Calculated properties

N4 Ti6 Zn1 (Cmcm)
functional: r2SCAN, harmonic
r²SCAN maximum phonon frequency ω_max: 628 cm^-1
softest cell-doubling zone-boundary phonon in r2SCAN (imaginary frequencies given as negative): 47 cm^-1
r2SCAN ratio of the top to the bottom of the first phonon gap (1 if gapless): 1.28
harmonic ρc_v(298 K) from r2SCAN: 2.84 MJ/(m³·K)